| Compound | Case | Method | Lattice thermal conductivity along the most conductive direction at 300 K from the Boltzmann transport equation with PBEsol [W/(m·K)] | Orientation-averaged κph at 300 K with all elements monoisotopic, from PBEsol Boltzmann transport [W/(m·K)] | Four-phonon scattering fraction for heat-carrying phonons at 300 K (BTE, PBEsol) [%] | Λ50 (PBEsol phonon BTE, 300 K) [nm] | a-axis lattice thermal conductivity at 300 K (BTE, PBEsol) [W/(m·K)] | b-axis lattice thermal conductivity κ_lat at 300 K (PBEsol, phonon BTE) [W/(m·K)] | measured |
|---|---|---|---|---|---|---|---|---|---|
| cotunnite HfO2 | temperature: 300 | PBEsol | 8.87 | 8.01 | 10.0 | 12.5 | 8.49 | 8.87 | HfO2 (monoclinic, P21/c): thermal conductivity = 1.14 W/(m K) |